Computed values

With DFT (r2SCAN), we obtain for GaNbLa (P4/nmm, No. 129) an energy above the convex hull of 109 meV per atom, a cohesive energy of 4.75 eV atom⁻¹, a Fermi-level density of states of 0.56 per eV per atom, a bare electronic specific heat coefficient γ of 3.96 mJ/(mol K²) and a density ρ of 6.74 g/cm^3.

With DFT (r2SCAN), we obtain for CaNiAl4 (Pmma) an energy above the convex hull of 4 meV per atom, a cohesive energy of 3.97 eV atom⁻¹, a Fermi-level density of states of 0.22 per eV per atom, a bare electronic specific heat coefficient γ of 3.06 mJ/(mol K²) and a density ρ of 3.28 g/cm^3.